[GGA-PBE] NiAs-type SnCu (P63/mmc): unit cell volume = 77.40 Å³, number of atoms in the cell = 4
[r²SCAN] Sm3MgMn4Si4 (P4mm): cell volume V = 233.8 Å³, number of formula units Z = 1
[r2SCAN+rVV10] Cu₂CoGeAs₃ (No. 13): unit cell volume (28 atoms) = 460.0 Å³
[PET-OMAD-S (machine-learned potential)] AlIn₄Sb₅ (No. 160): cell volume V (hexagonal axes, 30 atoms) = 1004 Å³
[MACE-MPA-0 (machine-learned potential)] Ti₂BiKO₆ (No. 225): unit-cell volume (Z = 4) = 481.9 Å³, volume per atom = 12.05 Å³
[rev-vdW-DF2] Mo₂TaSe₄S₂ (No. 8): volume of the unit cell (Z = 2) = 359.0 Å³
[r²SCAN] Ca2Pt4GeAs3 (P-4m2): conventional cell volume (Z = 1) = 191.0 Å³
[WC] WRu3 (P63/mmc): cell volume V (Z = 2) = 111.6 Å³
[AM05] Ga₂InBaGe (No. 44): cell volume = 240.4 Å³, number of formula units Z = 2
[PBE+U] GaPdGd (No. 57): cell volume V = 246.1 Å³, number of atoms in the cell = 12
[TM] WTa₃Nb₈ (No. 12): unit cell volume = 423.0 Å³, number of atoms in the cell = 24
[r²SCAN] L12 TiIr3 (Pm-3m): unit cell volume (4 atoms) = 57.12 Å³
[r²SCAN] WC-type TaC (P-6m2): volume of the conventional unit cell = 23.12 Å³, number of formula units Z = 1
[r²SCAN] Ni₂LiNaGe₂ (No. 99): unit cell volume = 103.1 Å³, number of formula units Z = 1
[PET-OMAD-S (machine-learned potential)] HfCo₂Si₂ (No. 139): unit-cell volume = 129.8 Å³, number of atoms in the cell = 10
[DFT-LDA] SnSi₃O₈ (No. 71): volume of the conventional unit cell = 209.2 Å³, number of atoms in the cell = 24
[r2SCAN+rVV10] Al₂HgS₄ (No. 112): unit cell volume = 313.9 Å³, number of atoms in the cell = 14
[r²SCAN] Gd4AsSe3 (R-3m): cell volume V (hexagonal axes) = 597.8 Å³, number of formula units Z = 3, volume per atom = 24.91 Å³
[r²SCAN] ZrTaC2 (P4/mmm): unit cell volume = 47.90 Å³, number of formula units Z = 1
[PET-OMAD-S (machine-learned potential)] SnMgK₂Se₄ (No. 82): conventional cell volume = 496.9 Å³, number of formula units Z = 2
[PET-OMat-S (machine-learned potential)] Cu₂NiCo (No. 99): unit cell volume = 45.19 Å³, number of atoms in the cell = 4
[PET-MAD-S 1.6 (machine-learned potential)] CuLaGe₂ (No. 63): volume of the conventional unit cell = 320.7 Å³, number of atoms in the cell = 16, volume per atom = 20.04 Å³
[r2SCAN+rVV10] Bi₃GdO₆ (No. 166): cell volume (hexagonal axes, 30 atoms) = 476.1 Å³
[SOGGA] Ga₅N₂As₃ (No. 44): unit cell volume = 343.7 Å³, number of formula units Z = 2
[r2SCANh] Th2S3 (Pnma): cell volume V = 469.0 Å³, number of formula units Z = 4
[SevenNet-0 (machine-learned potential)] Ti₂SiGeO₈ (No. 51): unit cell volume (24 atoms) = 234.6 Å³
[HSE] BiLu₂O₂F₅ (No. 44): unit cell volume (20 atoms) = 253.6 Å³
[r²SCAN] TiHfN₂ (No. 166): volume of the unit cell (hexagonal axes) = 127.3 Å³, number of atoms in the cell = 12
[DFT-LDA] W₃TaS₈ (No. 8): unit-cell volume (24 atoms) = 406.0 Å³
[r2SCAN+rVV10] PdTiTe₄ (No. 8): cell volume V = 320.5 Å³, number of atoms in the cell = 12, volume per atom = 26.70 Å³
[Stillinger-Weber (force field)] Zn₅Se₃Te₂ (No. 160): cell volume (hexagonal axes) = 751.7 Å³, number of formula units Z = 3
[rev-vdW-DF2] SnCd₂S₃ (No. 71): unit cell volume (Z = 2) = 269.0 Å³